DFT results

* Rb3Tl3CuCl8 (#12): r2SCAN+U+rVV10 magnetic moment on the copper atom 0.65 μB
* Rb2CuPu3O12 (#2): DFT-r2SCAN magnetic moment on the copper atom -0.62 μB
* CrRuPt2 (P4/mmm): DFT-r2SCAN magnetic moment on the chromium atom 2.80 μB, magnetic moment on the ruthenium atom -0.91 μB, magnetic moment on the platinum atom -0.14 μB
* CsLiEu2O4 (#63): DFT-r2SCAN magnetic moment on the europium atom 5.98 μB
* CuMg30ZnO32 (#123): r2SCAN+U magnetic moment on the copper atom 0.71 μB
* La2Rh3PdAs4 (P-4m2): DFT-r2SCAN magnetic moment on the palladium atom 0.03 μB
* Cs2Zn3PuF12 (#12): r2SCAN+U magnetic moment on the plutonium atom 3.52 μB
* NbCo8 (#139): DFT-r2SCAN magnetic moment on the niobium atom -0.50 μB
* Rb2AgF4 (#139): DFT-r2SCAN magnetic moment on the silver atom 0.56 μB
* CaTc2F11 (#140): DFT-r2SCAN magnetic moment on the technetium atom 1.30 μB
* Na3Ti2VSe6 (#12): DFT-r2SCAN magnetic moment on the titanium atom 0.60 μB, magnetic moment on the vanadium atom 2.30 μB
* TaVGaC (#186): DFT-r2SCAN magnetic moment on the vanadium atom 0.28 μB
* HfMnAu4 (#12): DFT-r2SCAN magnetic moment on the manganese atom 4.29 μB
* Ba3Zn2NpO9 (#164): DFT-r2SCAN magnetic moment on the zinc atom 0.07 μB
* RbMnSn2Cl8 (P-1): r2SCAN+U+rVV10 magnetic moment on the manganese atom 3.78 μB
* GdCo12B6 (#166): DFT-r2SCAN magnetic moment on the gadolinium atom -7.14 μB, magnetic moment on the boron atom -0.06 μB [experimental value: ordered moment = 6.9 μB (for Gd, 4 K, neutron diffraction)]
* BaNbF6 (C2/m): DFT-r2SCAN magnetic moment on the niobium atom 0.48 μB
* Fr3Am2Cl8 (P-1): r2SCAN+rVV10 magnetic moment on the americium atom 6.14 μB
* Li2NpPuN4 (I-4m2): DFT-r2SCAN magnetic moment on the neptunium atom 1.31 μB, magnetic moment on the plutonium atom 3.42 μB
* Ni12Pt3Zn (#123): DFT-r2SCAN magnetic moment on the zinc atom -0.04 μB
* Hf4CuGe (#97): DFT-r2SCAN magnetic moment on the hafnium atom 0.06 μB, magnetic moment on the copper atom 0.04 μB
* MnIn(BF4)F2 (#5): r2SCAN+U magnetic moment on the manganese atom 4.06 μB
* TlGdCu2F8 (#97): r2SCAN+U magnetic moment on the gadolinium atom 6.89 μB, magnetic moment on the copper atom 0.79 μB, magnetic moment on the fluorine atom 0.05 μB
* CoFeAlO4 (P4122): r2SCAN+U magnetic moment on the cobalt atom -2.48 μB, magnetic moment on the iron atom 4.00 μB